CoFeAlO4 (P41) by r2SCAN+U -> spontaneous magnetization 0.33 T; vs observed: CoFeAlO4 (spinel, Fd-3m): saturation moment per atom 0.133 μB (0 K)
C6H8CaO7 (C2/m) by r2SCAN+rVV10 (remark: elastically unstable) -> second-order elastic constant C44 -1.7 GPa, second-order elastic constant C55 20.5 GPa, second-order elastic constant C66 25.6 GPa, second-order elastic constant C15 19.4 GPa, second-order elastic constant C25 2.3 GPa, second-order elastic constant C35 17.0 GPa
MgRh2PtB (P4/mmm) by DFT-r2SCAN -> N(EF) 0.69 per eV per atom
BiSb3Te4Br4 (Cm) by r2SCAN+D3(BJ) -> atomic volume 34.6 Å^3/atom